compound & symmetry & case & theory & result \\
\hline
Hf5Te4 & I4/m & neutral Te vacancy, Te-rich & DFT (r2SCAN) & energy of formation with atoms fixed at their unrelaxed positions 3.85 eV \\
CuNbO3 & P21/c & - & DFT (r2SCAN) & enthalpy of formation -2.1 eV/atom \\
C6H7IN2S & P-1 & - & r²SCAN+rVV10 & valence-band separation E_v1 − E_v2 0.02 eV \\
PrPdSb & P63/mmc & - & DFT (r2SCAN) & absorptive part of the interband relative permittivity at 3 eV 13; absorptive part of the interband relative permittivity at 5 eV 8.7 \\